r²SCAN run on ThMn12-type YFe₁₂ finished: frozen-geometry energy gain of ferromagnetic over antiparallel order = 205.8 meV per magnetic atom, change in ferromagnetic stabilization energy per 1% increase in volume = 1.81 meV per magnetic atom, relative volume excess of the ferromagnetic state over the antiparallel spin state = 1.45 %, local moment size ratio mFM/m_AFM = 1.07